Calculated properties

formula  space group  system  functional  minimum optical phonon frequency ω$_{min}$ at the Γ point (imaginary modes negative) [cm^-1]
orthorhombic indium gallium aluminum arsenide InGa$_{2}$AlAs$_{4}$  Amm2  [100] axis strained uniaxially by -3%  GGA-PBEsol  39.80